At the r2SCAN meta-GGA level, the Mössbauer signal from 119Sn nuclei in tetragonal Ag$_{3}$CuSn$_{4}$Sr$_{2}$ in No. 115 shows an average isomer shift relative to CaSnO$_{3}$ or SnO$_{2}$ of 2.05 mm/s. According to r2SCAN meta-GGA, Mn3GaC in Pm-3m has a site magnetic moment (max.) of 3.07 μB, a μ_0M_s of 0.00 T, a magnitude of the spin polarisation P at the Fermi energy of 0.00 % and a FM stabilisation energy against the most favourable competing order of -16 meV per magnetic atom. Experiment gives it an ordered moment of 1.8 μB (cubic perovskite type, for Mn, 4.2 K, antiferromagnetic state, neutron diffraction) and a saturation moment per atom of 0.852 μB (cubic perovskite, ferromagnetic cubic phase). At the r2SCAN+U level, monoclinic CoO$_{6}$Sr$_{3}$Zn in No. 15 shows an effective mass of electrons of 14.00 m_e. According to r2SCAN meta-GGA, a statistically disordered mixed crystal of Gd$_{2}$Si$_{0.875}$Ge$_{0.125}$O$_{5}$ in No. 14 has a formation energy from the elements of -3.51 eV atom⁻¹. At the vdW-DF3-opt2 level, a neutral Pt-on-Cu antisite in Mg4PtCu in I422 (48-atom cell, from the pure elements) (remark: doubtful: it includes the strain energy of another functional's geometry) shows a ΔE$_{f}$ of -1.61 eV. According to r2SCAN meta-GGA, NiAs-type ScTe in No. 194 has a N(E) within ~0.4 eV of E$_{F}$ of 0.755 states/eV per atom. According to r2SCAN meta-GGA, Co7NiSi16 in Fm-3m has a CIELAB lightness of 59, an a* (CIELAB colour) of -1, a CIELAB b* (+ yellow, − blue) of -13 and a metric chroma C*$_{ab}$ of 13. At the PET-OMAD-S (machine-learned potential) level, tetragonal GaPdRhTi in No. 119 shows an elastic modulus C$_{44}$ of 79.79 GPa and a Poisson's ratio (Voigt–Reuss–Hill average) of 0.337. At the SevenNet-l3i5+D3(BJ) (machine-learned potential) level, Zn2PbGeP4 in I-4 shows a polycrystalline transverse sound velocity of 2.138 km s⁻¹ and a θ$_{D}$ from the mean sound velocity of 256.0 K. At the r2SCAN+rVV10 level, the cubic TiN(100)/trigonal Ti$_{2}$O(0001) interface shows a work of separation of 3.18 J/m², a shortest distance across the interface of 2.04 Å and a contact potential difference Φ(TiN) − Φ(Ti$_{2}$O) of -1.84 eV. At the r2SCAN+rVV10 level, CsCl2F in P4/mmm shows an average atomic basin volume of cesium from Bader analysis of 35.9 Å³, an average atomic basin volume of chlorine from Bader analysis of 30.5 Å³ and an average atomic basin volume of fluorine from Bader analysis of 14.1 Å³. At the PBE0 level, a Ga substitutional on Sn next to a N substitutional on O in rutile O$_{2}$Sn in No. 136 shows a pair binding energy (Ga$_{\mathrm{Sn}}$[-] + N$_{\mathrm{O}}$[0] ⇌ (Ga$_{\mathrm{Sn}}$–N$_{\mathrm{O}}$)[-], energy cost of separating the pair) of 0.10 eV.